Calculated properties

Calculations on the cation-first MgZn3Se3Te/In2PAs heterojunction with As–Zn pairs at −0.3% substrate strain with LDA (remark: positive if it keeps its carrier in the second material) yield a CB offset of 0.283 eV. Calculations on CsHoF4 in C2/m with r²SCAN yield a ρ_calc of 5.16 g/cc and an E_compound − E_competing phases of 36 meV atom⁻¹. With r2SCAN+rVV10, we obtain for tetragonal Cs2Tl3I5Br2 in P4/mmm a ρ_calc of 5.17 g/cc, an E_compound − E_competing phases of 30 meV atom⁻¹ and a cohesive energy per atom of 2.60 eV atom⁻¹. With PBE, we obtain for tetragonal ordered Si0.5Ge0.5C3 in P-4m2 ((1,1) superlattice) a single-crystal elastic constant C33 of 629.4 GPa, a single-crystal elastic constant C44 of 275.2 GPa, a ν_H of 0.147, an empirically predicted hardness H_V of 36.62 GPa, a longitudinal wave velocity of the polycrystalline aggregate of 11.71 km s⁻¹ and a transverse acoustic velocity v_T in polycrystalline form of 7.532 km s⁻¹. Calculations on orthorhombic La2AgInSe3S2 in Cmc2_1 with r2SCAN+rVV10 yield a bulk modulus B of 74 GPa. With PBE+D3(BJ), we obtain for trigonal InAlAsSb in P3m1 an E_form of -0.16 eV atom⁻¹. Calculations on trigonal Zr(HPO3)2 in P-3m1 with vdW-DF3-opt2 yield a frequency of the highest optical mode at q = 0 neglecting LO–TO splitting of 2447 cm⁻¹ and a wavenumber of the most intense Raman band in the 700–1400 cm⁻¹ region of 1034 cm⁻¹. Calculations on orthorhombic perovskite RbNbO3 with r2SCAN+rVV10 yield a ρ_calc of 5.55 g/cc and a cohesive energy per atom of 5.99 eV atom⁻¹. Calculations on monoclinic RbN3 in C2/m with HSE06 yield a computed E_g^dir of 5.42 eV. With PBEsol with the coupling to phonons, we obtain for hexagonal BaPt in P6_3/mmc a Sommerfeld coefficient of 1.18 mJ/(mol K²). Calculations on Bi2ZnO6 in P42/mnm with r²SCAN yield a net magnetization of 0.00 μB/atom. With TASK, we obtain for 2H-LiNbS2 in P6_3/mmc (under 12 GPa) an average electron effective mass of 0.50 m_0.